We ran r2SCAN with spin–orbit coupling on Pt₆IrRh₂ (P1̄, triclinic) and found that its magnetocrystalline anisotropy energy per unit volume is 0.45 MJ/m³, its MCA energy is 0.13 meV per magnetic atom and its spin magnetisation is 0.38 T.
We ran PBEsol+D3(BJ) on Ga₂ZnSeTe₃ (P1, triclinic) (P1-ordered, unlike-pair fraction 42%) (remark: doubtful: it includes the strain energy of another functional's geometry) and found that its E_rel (reference: P1 ordering, 50% unlike pairs) is 2.872 meV atom⁻¹.